1. K2InUBr6 [C2/m]: r²SCAN+U modulus of the U atomic spin moment with SO coupling 2.68 Bohr magnetons, total spin moment M_spin with spin–orbit coupling (SOC) 2.90 μB per formula unit
2. triclinic magnesium hexafluoroantimonate (MgSb2F12) [P-1], conduction-band electrons: r²SCAN+SOC maximum PF/τ at 300 K 3.6 ×10¹⁰ W/(m K² s), maximum PF/τ at 600 K 9.8 ×10¹⁰ W/(m K² s), maximum PF/τ at 900 K 17 ×10¹⁰ W/(m K² s)
3. amorphous Si66Al26Ta8 oxynitride with 35% N: a learned potential density ρ 3.222 g/cm³, number of atoms per unit volume 78.532 atoms/nm³, mean cationic coordination number 4.128
4. rhombohedral Ba4CoI2O12 [R-3m]: r2SCAN meta-GGA average Ba Bader charge 1.63 e, average Co Bader charge 1.45 e, average I Bader charge 3.56 e, average O Bader charge -1.26 e
5. rhombohedral V3Cr [R-3m]: r2SCAN meta-GGA plasma energy 4.42 eV, root-mean-square Fermi velocity 3.46 ×10⁵ m/s, resistivity–mean free path product (ρλ) 9.51 ×10⁻¹⁶ Ω m², minimum unscreened plasma frequency 4.13 eV, highest plasma frequency ω_p in any direction 4.94 eV, resistivity–mean free path product along the best axis 7.88 ×10⁻¹⁶ Ω m²
6. wolframite-type magnesium molybdate, point defect V(Mg), in the growth that favours it most: r²SCAN with HSE06 band edges (remark: further charges may be stable) E_f(q = +4, E_F = E_VBM) -0.13 eV, E_f(q = +3, E_F = E_VBM) -0.02 eV, E_f(q = +2, E_F = E_VBM) 0.84 eV, E_f(q = +1, E_F = E_VBM) 2.44 eV, E_f(q = 0, E_F = E_VBM) 4.16 eV, E_f(q = -2, E_F = E_VBM) 6.45 eV
7. tetragonal Fe4Rh2GaSi [P-4m2]: r2SCAN meta-GGA ΔH_f -0.35 eV/atom
8. monoclinic Ru2BiSb [P2_1/c], 2 + 2 superlattice: SevenNet-0 (machine-learned potential) bulk modulus K 122 GPa